Calculated properties

L21 TiCo2Ga
functional: DFT (LDA)
total magnetic moment: 0.00 μB per formula unit

orthorhombic CrFeP2 (No. 31)
functional: DFT (r2SCAN)
total spin moment: 3.17 μB per formula unit